DFT results

r²SCAN predicts that Cs2HfF6 (cesium hexafluorohafnate) (space group #164) has an electron Frohlich coupling of 6.17 and a mean longitudinal polar phonon of 30 meV.
r2SCAN+rVV10 and r2SCAN gives SnICl (space group Pnma) an electron Frohlich coupling of 3.21, an electron polaron binding of 57 meV and a mean longitudinal polar phonon of 17 meV.
r²SCAN gives Th2N2Se (space group P-3m1) an electron Frohlich coupling of 1.11, an electron polaron binding of 61 meV, an electron polaron mass of 0.72 m_e, a hole Frohlich coupling of 1.59, a hole polaron binding of 86 meV and a mean longitudinal polar phonon of 54 meV.
r2SCAN+rVV10 and r2SCAN gives RhSeF (space group #156) an electron Frohlich coupling of 0.867, an electron polaron binding of 31 meV, an electron polaron mass of 1.3 m_e, a hole Frohlich coupling of 0.773, a hole polaron binding of 28 meV and a hole polaron mass of 1.0 m_e.
r2SCAN+rVV10 and r2SCAN predicts that SnS (space group Cmc21) has an electron Frohlich coupling of 0.606, an electron polaron binding of 19 meV, an electron polaron mass of 0.30 m_e, a hole Frohlich coupling of 0.608, a hole polaron binding of 19 meV and a hole polaron mass of 0.34 m_e.
r2SCAN+rVV10 and r2SCAN gives AgCd2InS4 (space group I-42m) an electron Frohlich coupling of 0.428, an electron polaron binding of 15 meV, an electron polaron mass of 0.15 m_e, a hole Frohlich coupling of 0.921, a hole polaron binding of 33 meV and a mean longitudinal polar phonon of 35 meV.
r²SCAN predicts that CuSmBaS3 (space group #63) has an electron Frohlich coupling of 1.66, an electron polaron binding of 51 meV, an electron polaron mass of 0.83 m_e, a hole Frohlich coupling of 2.01, a hole polaron binding of 61 meV and a hole polaron mass of 1.3 m_e.
r²SCAN gives Pr4Na5Si4O16F (space group #82) an electron Frohlich coupling of 3.15, an electron polaron binding of 167 meV, an electron polaron mass of 1.0 m_e, a hole Frohlich coupling of 15.4 and a mean longitudinal polar phonon of 51 meV.
r²SCAN gives Rb2HfF6 (rubidium hexafluorohafnate) (space group #164) an electron Frohlich coupling of 6.36 and a mean longitudinal polar phonon of 32 meV.
r²SCAN predicts that AlGaAg2O4 (space group #82) has an electron Frohlich coupling of 1.46, an electron polaron binding of 65 meV, an electron polaron mass of 0.39 m_e, a hole Frohlich coupling of 5.67 and a mean longitudinal polar phonon of 44 meV.
r2SCAN+rVV10 and r2SCAN predicts that ZnSr2SbN (space group #11) has an electron Frohlich coupling of 1.14, an electron polaron binding of 38 meV, an electron polaron mass of 0.92 m_e, a hole Frohlich coupling of 0.800, a hole polaron binding of 26 meV and a hole polaron mass of 0.28 m_e.
r²SCAN predicts that Ba2Ga2SiO7 (space group P21) has an electron Frohlich coupling of 2.24, an electron polaron binding of 121 meV, an electron polaron mass of 0.64 m_e, a hole Frohlich coupling of 11.9 and a mean longitudinal polar phonon of 53 meV.
r²SCAN predicts that Al2Mg2CaN4 (space group #8) has an electron Frohlich coupling of 1.26, an electron polaron binding of 79 meV, an electron polaron mass of 0.41 m_e, a hole Frohlich coupling of 2.48, a hole polaron binding of 158 meV and a hole polaron mass of 2.0 m_e.
r²SCAN gives ScLiGeO4 (space group #62) an electron Frohlich coupling of 2.35, an electron polaron binding of 178 meV, an electron polaron mass of 1.0 m_e, a hole Frohlich coupling of 5.48 and a mean longitudinal polar phonon of 73 meV.
r²SCAN gives SnCa2S3 (space group #164) an electron Frohlich coupling of 1.87, an electron polaron binding of 53 meV, an electron polaron mass of 0.55 m_e, a hole Frohlich coupling of 2.12, a hole polaron binding of 60 meV and a hole polaron mass of 0.73 m_e.
r²SCAN predicts that HfF4 (space group C2/c) has an electron Frohlich coupling of 4.91, an electron polaron binding of 318 meV, an electron polaron mass of 4.6 m_e, a hole Frohlich coupling of 9.48 and a mean longitudinal polar phonon of 60 meV.
r2SCAN+rVV10 and r2SCAN gives CsTbZnSe3 (space group Cmcm) an electron Frohlich coupling of 2.14, an electron polaron binding of 47 meV, an electron polaron mass of 0.96 m_e, a hole Frohlich coupling of 2.30, a hole polaron binding of 50 meV and a hole polaron mass of 1.1 m_e.
r²SCAN gives tugtupite (AlBeNa4Si4O12Cl) an electron Frohlich coupling of 2.63, an electron polaron binding of 175 meV, an electron polaron mass of 0.87 m_e, a hole Frohlich coupling of 11.9 and a mean longitudinal polar phonon of 64 meV.
r²SCAN gives NaC2O3N2H3 (space group #11) an electron Frohlich coupling of 6.29, a hole Frohlich coupling of 3.64, a hole polaron binding of 211 meV, a hole polaron mass of 4.6 m_e and a mean longitudinal polar phonon of 56 meV.
r²SCAN predicts that Zr7Ca2O16 (space group #148) has an electron Frohlich coupling of 5.15, an electron polaron binding of 440 meV, a hole Frohlich coupling of 4.90, a hole polaron binding of 420 meV and a mean longitudinal polar phonon of 79 meV.
r²SCAN predicts that LiHF2 (lithium bifluoride) (space group #166) has an electron Frohlich coupling of 4.23, an electron polaron binding of 496 meV, an electron polaron mass of 2.1 m_e, a hole Frohlich coupling of 11.9 and a mean longitudinal polar phonon of 110 meV.
r2SCAN+rVV10 and r2SCAN gives C4H8Br2CdN8 (space group #14) an electron Frohlich coupling of 2.85, an electron polaron binding of 108 meV, an electron polaron mass of 1.3 m_e and a mean longitudinal polar phonon of 36 meV.
r2SCAN+rVV10 and r2SCAN gives AgLaSrTe3 (space group #63) an electron Frohlich coupling of 1.81, an electron polaron binding of 32 meV, an electron polaron mass of 1.2 m_e, a hole Frohlich coupling of 1.47, a hole polaron binding of 26 meV and a hole polaron mass of 0.78 m_e.